formula  space group  theory  result
Fr2GdF6  P-62m  DFT (r2SCAN)  mean Bader effective charge QB of Fr 0.95 e; mean Bader effective charge QB of Gd 2.36 e; mean Bader effective charge QB of F -0.71 e
LaZr2Rh2  I4/mmm  DFT (r2SCAN)  mean Bader effective charge QB of La 1.35 e; mean Bader effective charge QB of Zr 1.27 e; mean Bader effective charge QB of Rh -1.95 e
ScMgAg₂  P4/mmm, No. 123  DFT (r2SCAN)  mean Bader effective charge QB of Sc 1.55 e; mean Bader effective charge QB of Mg 1.53 e; mean Bader effective charge QB of Ag -1.54 e
GeO  I4/m, No. 87  r2SCAN+rVV10  mean Bader effective charge QB of Ge 1.31 e; mean Bader effective charge QB of O -1.31 e